* Ag2BaSnS4(001) on a Rb2PbCl6(100) substrate: r2SCAN+rVV10 work of separation 0.353 J/m², shortest distance across 3.07 Å, interface dipole 0.138 eV